DFT results

When WPd5Au4 in P4/mmm is calculated with r2SCAN, the states at Fermi level with spin-orbit coupling is 0.51 per eV per atom.
We ran r2SCAN on ThPd$_5$Cu$_2$ in I4/mmm and found that its states at Fermi level with spin-orbit coupling is 0.25 per eV per atom.
We ran r2SCAN on Y$_4$AuGa$_{12}$ in Im$\bar{3}$m and found that its states at Fermi level with spin-orbit coupling is 0.30 per eV per atom.
When Y4Ga12Sn in Im-3m is calculated with r2SCAN, the states at Fermi level with spin-orbit coupling is 0.45 per eV per atom.